formula  symmetry  theory  result
rhodium niobium oxide RhNbO₄  Imma, #74  PBEsol, fully quasi-harmonic  mean linear thermal expansion coefficient at 300 K (full QHA, PBEsol) 2.9 10⁻⁶/K
Mg2Zn2Mo5N9  P-6m2  GGA-PBEsol  mean linear thermal expansion coefficient at 300 K (full QHA, PBEsol) 6.7 10⁻⁶/K; fraction of the positive thermal expansion canceled by negative-Grüneisen modes at 300 K (PBEsol) 0.0 %
zirconium phosphide Zr₃P  Pnma, #62  GGA-PBEsol  mean linear thermal expansion coefficient at 300 K (full QHA, PBEsol) 7.5 10⁻⁶/K; fraction of the positive thermal expansion canceled by negative-Grüneisen modes at 300 K (PBEsol) 0.0 %; PBEsol-calculated average linear TEC mismatch with a 8 × 10⁻⁶ K⁻¹ target in the range 300–1000 K 0.2 10⁻⁶/K
PrOs2B2  Fddd  PBEsol, fully quasi-harmonic  mean linear thermal expansion coefficient at 300 K (full QHA, PBEsol) 4.5 10⁻⁶/K
Be₂SiC₂  P4₂/nmc, #137  GGA-PBEsol  mean linear thermal expansion coefficient at 300 K (full QHA, PBEsol) 6.7 10⁻⁶/K; fraction of the positive thermal expansion canceled by negative-Grüneisen modes at 300 K (PBEsol) 0.0 %
intermetallic YbCdSn  P6̄2m, #189  GGA-PBEsol  mean linear thermal expansion coefficient at 300 K (full QHA, PBEsol) 20.0 10⁻⁶/K
Tm2AlGe2  P4/mbm  GGA-PBEsol  mean linear thermal expansion coefficient at 300 K (full QHA, PBEsol) 16.1 10⁻⁶/K
CsBaOs4P4  P4/mmm  PBEsol, fully quasi-harmonic  mean linear thermal expansion coefficient at 300 K (full QHA, PBEsol) 11.0 10⁻⁶/K